Compound & Symmetry & System & Method & Remark & Net moment [μB/atom] \\
\hline
CoMnAsO6 & C2/c & - & r2SCAN+U & - & 0.00 \\
C10H8Cl2CuI2N2 & P-1 & +0.5% uniaxial strain along [100] & r2SCAN & - & 0.04 \\
B5O3N3 & Ama2 & - & r2SCAN & - & 0.00 \\
SrCuVTe3 & P21/m & - & r2SCAN+rVV10 & - & 0.34 \\
La8RuGe2 & C2/m & - & r2SCAN & - & 0.00 \\
CuPtS2 & P42/m & - & r2SCAN+rVV10 & the magnetic order is undecided & 0.00 \\
PdPt4Sb2 & P4/mmm & - & r2SCAN+rVV10 & - & 0.00 \\
Sc11Ni4In9 & Cmmm & - & r2SCAN & - & 0.03 \\
Sc8CoSn2 & Immm & - & r2SCAN & - & 0.35 \\
CsPbRuBr6 & C2 & - & r2SCAN+rVV10 & - & 0.11 \\
Ga2Te3 & Cc & - & HSEsol & - & 0.00 \\
Mn2Sb3O5I3 & P-1 & - & r2SCAN+U+rVV10 & - & 0.00 \\
CePt4P2 & Pnma & - & r2SCAN & - & 0.00 \\
ZnSiO3 & Cmme & - & HSE06 & - & 0.00 \\
K2NiF4-type SRO214 & - & - & revTPSS & - & 0.00 \\
Ag2SiS3 & Cc & - & r2SCAN+rVV10 & - & 0.00 \\
Heusler VRu2Si & - & at 7.5 GPa & WC & not the ground state & 0.21 \\
scheelite strontium tungsten oxide & - & - & r2SCAN+U & - & 0.00 \\
GdSnN & P4/nmm & at 0.5 GPa & HSEsol & - & 2.19 \\
Sr15PtTi16O48 & I4mm & - & r2SCAN & - & 0.00 \\
C22H34N2Ni2O20 & P-1 & - & r2SCAN+rVV10 & - & 0.00 \\
HfTa3Ga2 & P-6m2 & - & r2SCAN & - & 0.00 \\
Fe7(HPO4)4(PO4)2 & P-1 & - & r2SCAN+U & - & 0.10 \\
ZnAlON & R3m & - & r2SCAN & - & 0.00 \\